InSe(0001) [P63/mmc] on LaSF(001) was studied in r2SCAN+rVV10, where its separation work equals 0.235 J/m², its shortest distance across the interface equals 3.48 Å and its interface dipole Δ equals -0.171 eV.
Within r2SCAN meta-GGA, monoclinic ZrTi2Ni3PdAs4 (Pm, no. 6) is found to have an average Bader volume of Zr of 13.3 Å³, an average Bader volume of Ti of 10.4 Å³, an average Bader volume of Ni of 12.8 Å³, an average Bader volume of Pd of 18.4 Å³ and an average Bader volume of As of 20.4 Å³.
LaNi (Cmcm) was studied in r2SCAN meta-GGA, where its bulk modulus B0 equals 54 GPa.
A self-localized electron in monoclinic LiSeF5 (Cc, no. 9) was studied in r2SCAN meta-GGA, where its EST equals 3.10 eV, its level position below the CBM equals 6.43 eV and its lattice deformation energy equals 3.33 eV.
When Pb2V2O5(SeO3)2 (triclinic) is measured, the band gap is 2.39 eV. Within r2SCAN meta-GGA, triclinic Pb2V2O5(SeO3)2 (P-1, no. 2) is found to have a calculated energy band gap of 2.6 eV.
orthorhombic CsAuNpS3 (Cmcm, no. 63) was studied in r2SCAN+rVV10, where its ΔE_hull equals 0.0 meV atom⁻¹, its cohesion energy equals 4.54 eV/atom, its crystallographic density Dx equals 6.84 g/cc and its E_form (SOC) equals -1.404 eV/atom.
Within DFT (PBEsol), the (10-11) rhombohedral MgAgCl3 surface (R-3, no. 148) (thickness t = 10.7 Å) is found to have a surface ionisation energy of 6.9 eV.
Within DFT-LDA, C49 zirconium disilicide (-3% [100] uniaxial strain) is found to have an electronic density of states near the Fermi level (within about 0.2 eV) of 0.235 states/eV per atom.
Within HSE06 hybrid DFT, holes trapped by the film itself in O66.67Ti33.33 glass (averaged over sites) (remark: this method missed its lab check; a learned potential made the glass; only 1 of 6 sites gave a value) is found to have a vertical defect level above Ev, charge state +2 to +1 of 4.04 eV and an Ec − E_vert(+2→+1) of 0.23 eV.
tetragonal RbKMgH4 (I4mm, no. 107) was studied in HSE06+BSE, where its binding energy Eb of the lowest-energy direct exciton equals 0.625 eV, its lowest bright exciton energy equals 4.197 eV and its n_BSE(589 nm) equals 2.038.
monoclinic NaV2O4 (C2/c, no. 15) was studied in MS2, where its spin moment of vanadium equals 1.07 μB.
Within r2SCAN meta-GGA, tetragonal ZrNi4B4 (P42/nmc, no. 137) is found to have a spectral width of the indefinite-permittivity range of 0.00 eV and a mean imaginary part of the interband dielectric function from 800 to 2500 nm of 33.
Pd5CdAs (P4/mmm) was studied in r2SCAN meta-GGA, where its V/N equals 16 Å^3/atom.
Within r2SCAN meta-GGA, tetragonal CaCoRuSi2 (I-4m2, no. 119) is found to have a product of resistivity and electron mean free path along the least favourable axis of 16.3 ×10⁻¹⁶ Ω m².
the (112) tetragonal LiGe surface (I41/amd, no. 141) was studied in r2SCAN meta-GGA, where its surface formation energy equals 0.4 J/m².
Within r2SCAN meta-GGA, monoclinic Ta5Co (C2/m, no. 12) is found to have a product of resistivity and electron mean free path along the least favourable axis of 22.7 ×10⁻¹⁶ Ω m².
Within PET-OMat-S (machine-learned potential), cubic CaCu4Sb12 (Im-3, no. 204) is found to have a bulk modulus B0 of 59 GPa.
orthorhombic PbSi4C5 (Imm2, no. 44) was studied in GFN1-xTB (tight binding) (remark: doubtful), where its hole conductivity effective mass (directional harmonic mean) equals 1.272 m_e.
Within r2SCAN with HSE06 band edges, Co on Al's site in zinc-blende AlP (F-43m) (in the growth that favours it most) is found to have an E_form (EF at midgap) of 1.78 eV.
monoclinic MgPu2I6 (C2/m, no. 12) was studied in r2SCAN+rVV10, where its me* equals 9.10 m_e.
rhombohedral LiMoO2 (R-3m, no. 166) was studied in r2SCAN+U and HSE06, where its ωLO,max equals 651 cm⁻¹.
orthorhombic Sc2AuN (Cmcm, no. 63) was studied in r2SCAN meta-GGA, where its product of resistivity and electron mean free path along the least favourable axis equals 37.0 ×10⁻¹⁶ Ω m² and its current spin polarization equals -18 %.
Within r2SCAN meta-GGA, tetragonal Ru2ZnAl3 (P4/mmm, no. 123) is found to have an average Bader volume of Ru of 23.3 Å³, an average Bader volume of Zn of 15.8 Å³ and an average Bader volume of Al of 6.5 Å³.
Within HSE06 hybrid DFT, MnNpF6 (Fm-3m) is found to have a magnitude of the largest Mn magnetic moment within atomic spheres of 4.27 μB and a magnitude of the largest Np magnetic moment within atomic spheres of 2.58 μB.